First-principles data

Cd2PbSiAs4 (space group I-42m, no. 121) by DFT-PBEsol => cell volume 423.1 Å³, number of formula units Z 2
Co8Si (space group I4/mmm, no. 139) by DFT-r2SCAN => volume of the conventional unit cell 195.3 Å³, number of formula units Z 2
CaBiCrO5 (space group Pbca, no. 61) by r²SCAN+U => unit cell volume (Z = 8) 933.8 Å³, volume per atom 14.59 Å³
Ba2BiNiO6 (space group R-3m, no. 166) by r²SCAN+U => unit cell volume (hexagonal axes) 890.4 Å³, number of formula units Z 6, volume per atom 14.84 Å³